DFT results

orthorhombic Ba₃Ag₂Ga₉ in Immm | r2SCAN | electric field gradient Vzz at Ag -2.27 ×10²¹ V/m² | EFG asymmetry parameter η at the Ag site 0.44
rhombohedral BiFeO₃ | r2SCAN+U | electric field gradient Vzz at Bi -32.8 ×10²¹ V/m² | EFG asymmetry parameter η at the Bi site 0.00 | magnitude of the Bi quadrupole coupling constant 335 MHz | frequency of the uppermost Bi NQR line 55.8 MHz | electric field gradient Vzz at Fe 2.56 ×10²¹ V/m² | EFG asymmetry parameter η at the Fe site 0.00
orthorhombic RbGdMgTe₃ in Cmcm | r2SCAN+rVV10 | electric field gradient Vzz at Rb -0.23 ×10²¹ V/m² | EFG asymmetry parameter η at the Rb site 0.43 | magnitude of the Rb quadrupole coupling constant 0.743 MHz | frequency of the uppermost Rb NQR line 0.383 MHz | electric field gradient Vzz at Gd 6.94 ×10²¹ V/m² | EFG asymmetry parameter η at the Gd site 0.15
monoclinic Ba₂Pt₆AlGe in C2/m | r2SCAN | electric field gradient Vzz at Ba 4.40 ×10²¹ V/m² | EFG asymmetry parameter η at the Ba site 0.70 | magnitude of the Ba quadrupole coupling constant 25.1 MHz | frequency of the uppermost Ba NQR line 13.5 MHz | electric field gradient Vzz at Al -4.22 ×10²¹ V/m² | EFG asymmetry parameter η at the Al site 0.13
Sm3TaO7 in Cmcm | r2SCAN | electric field gradient Vzz at Ta 30.7 ×10²¹ V/m² | EFG asymmetry parameter η at the Ta site 0.44 | magnitude of the Ta quadrupole coupling constant 2356 MHz | frequency of the uppermost Ta NQR line 495 MHz
tetragonal AlRhO₄ in I4₁md | r2SCAN | electric field gradient Vzz at Al 0.72 ×10²¹ V/m² | EFG asymmetry parameter η at the Al site 0.04 | magnitude of the Al quadrupole coupling constant 2.56 MHz | frequency of the uppermost Al NQR line 0.769 MHz | electric field gradient Vzz at Rh 15.1 ×10²¹ V/m² | EFG asymmetry parameter η at the Rh site 0.28
orthorhombic TiNiP₂ in Pnma | r2SCAN | electric field gradient Vzz at Ti -1.02 ×10²¹ V/m² | EFG asymmetry parameter η at the Ti site 0.97 | magnitude of the Ti quadrupole coupling constant 6.08 MHz | frequency of the uppermost Ti NQR line 1.17 MHz | electric field gradient Vzz at Ni 2.75 ×10²¹ V/m² | EFG asymmetry parameter η at the Ni site 0.89
tetragonal Sc₂NiCu in P4/mmm | r2SCAN | electric field gradient Vzz at Sc -0.06 ×10²¹ V/m² | EFG asymmetry parameter η at the Sc site 0.00 | magnitude of the Sc quadrupole coupling constant 0.304 MHz | frequency of the uppermost Sc NQR line 0.065 MHz | electric field gradient Vzz at Ni 0.12 ×10²¹ V/m² | EFG asymmetry parameter η at the Ni site 0.00
hexagonal Ti₆Sb₂P in P6̄2m | r2SCAN | electric field gradient Vzz at Sb 3.99 ×10²¹ V/m² | EFG asymmetry parameter η at the Sb site 0.00 | magnitude of the Sb quadrupole coupling constant 52.3 MHz | frequency of the uppermost Sb NQR line 15.7 MHz | electric field gradient Vzz at P -2.09 ×10²¹ V/m² | EFG asymmetry parameter η at the P site 0.00
tetragonal AuZn₂ in I4/mmm | r2SCAN | electric field gradient Vzz at Zn -2.98 ×10²¹ V/m² | EFG asymmetry parameter η at the Zn site 0.00 | magnitude of the Zn quadrupole coupling constant 8.79 MHz | frequency of the uppermost Zn NQR line 2.64 MHz
tetragonal Ba₂CdS₂I₂ in I4/mmm | r2SCAN+rVV10 | electric field gradient Vzz at S 6.60 ×10²¹ V/m² | EFG asymmetry parameter η at the S site 0.22 | magnitude of the S quadrupole coupling constant 11.1 MHz | frequency of the uppermost S NQR line 5.58 MHz | electric field gradient Vzz at I 3.33 ×10²¹ V/m² | EFG asymmetry parameter η at the I site 0.00
filled skutterudite BaPt₄Ge₁₂ | r2SCAN | electric field gradient Vzz at Ba 0.00 ×10²¹ V/m² | electric field gradient Vzz at Ge 6.62 ×10²¹ V/m² | EFG asymmetry parameter η at the Ge site 0.22 | magnitude of the Ge quadrupole coupling constant 31.4 MHz | frequency of the uppermost Ge NQR line 5.21 MHz
monoclinic FrBe₂F₅ in C2 | r2SCAN | electric field gradient Vzz at Fr 9.99 ×10²¹ V/m² | EFG asymmetry parameter η at the Fr site 0.72 | electric field gradient Vzz at Be -0.33 ×10²¹ V/m² | EFG asymmetry parameter η at the Be site 0.13 | magnitude of the Be quadrupole coupling constant 0.424 MHz | frequency of the uppermost Be NQR line 0.213 MHz
rhombohedral Ni₂IrPd in R3̄m | r2SCAN | electric field gradient Vzz at Ni -1.51 ×10²¹ V/m² | EFG asymmetry parameter η at the Ni site 0.00 | magnitude of the Ni quadrupole coupling constant 5.91 MHz | frequency of the uppermost Ni NQR line 2.96 MHz | electric field gradient Vzz at Pd 4.57 ×10²¹ V/m² | EFG asymmetry parameter η at the Pd site 0.00
rhombohedral La₁₂RuIr₆ in R3̄ | r2SCAN | electric field gradient Vzz at Ru -5.97 ×10²¹ V/m² | EFG asymmetry parameter η at the Ru site 0.00 | magnitude of the Ru quadrupole coupling constant 66.4 MHz | frequency of the uppermost Ru NQR line 19.9 MHz
tetragonal Mg₄ZrRh₅ in P4/mmm | r2SCAN | electric field gradient Vzz at Zr 1.04 ×10²¹ V/m² | EFG asymmetry parameter η at the Zr site 0.00 | magnitude of the Zr quadrupole coupling constant 4.43 MHz | frequency of the uppermost Zr NQR line 1.33 MHz
orthorhombic LaAu₆In in Pmm2 | r2SCAN | electric field gradient Vzz at La 2.56 ×10²¹ V/m² | magnitude of the La quadrupole coupling constant 12.7 MHz | frequency of the uppermost La NQR line 2.71 MHz | electric field gradient Vzz at In -11.6 ×10²¹ V/m² | EFG asymmetry parameter η at the In site 0.39
orthorhombic Mg₃Rh₂Zn in Cmmm | r2SCAN | electric field gradient Vzz at Rh -2.08 ×10²¹ V/m² | EFG asymmetry parameter η at the Rh site 0.37 | electric field gradient Vzz at Zn 5.48 ×10²¹ V/m² | EFG asymmetry parameter η at the Zn site 0.16 | magnitude of the Zn quadrupole coupling constant 16.2 MHz | frequency of the uppermost Zn NQR line 4.83 MHz
orthorhombic CH₆ClNO in Pbcm | r2SCAN+rVV10 | electric field gradient Vzz at N 8.25 ×10²¹ V/m² | EFG asymmetry parameter η at the N site 0.31 | magnitude of the N quadrupole coupling constant 4.08 MHz | frequency of the uppermost N NQR line 3.38 MHz | electric field gradient Vzz at Cl -3.65 ×10²¹ V/m² | EFG asymmetry parameter η at the Cl site 0.18
Ag3Ga3Al2 in C2/m | r2SCAN | electric field gradient Vzz at Al 1.88 ×10²¹ V/m² | EFG asymmetry parameter η at the Al site 0.11 | magnitude of the Al quadrupole coupling constant 6.65 MHz | frequency of the uppermost Al NQR line 1.99 MHz
rhombohedral NiCr₃(SO₄)₆ in R3 | r2SCAN+U | electric field gradient Vzz at Ni -0.195 ×10²¹ V/m² | EFG asymmetry parameter η at the Ni site 0.00 | magnitude of the Ni quadrupole coupling constant 0.765 MHz | frequency of the uppermost Ni NQR line 0.382 MHz
monoclinic FrSc₅S₈ in C2/m | r2SCAN | electric field gradient Vzz at Fr 20.5 ×10²¹ V/m² | EFG asymmetry parameter η at the Fr site 0.57
monoclinic Ce₆O₅N in C2/m | r2SCAN | electric field gradient Vzz at N -0.07 ×10²¹ V/m² | EFG asymmetry parameter η at the N site 0.43 | magnitude of the N quadrupole coupling constant 0.036 MHz | frequency of the uppermost N NQR line 0.031 MHz
orthorhombic TaRuRhPt in Pmmm | r2SCAN | electric field gradient Vzz at Ta -1.28 ×10²¹ V/m² | magnitude of the Ta quadrupole coupling constant 98.5 MHz | electric field gradient Vzz at Ru -3.84 ×10²¹ V/m²